First-principles data

Hf3Mo3C2N4 (space group P-3m1, trigonal)
functional: r2SCAN meta-GGA
unit cell volume (Z = 1): 136.8 Å³

AlSbTe (space group R3, rhombohedral)
functional: r2SCANh
unit cell volume (hexagonal axes): 971.7 Å³
number of formula units Z: 9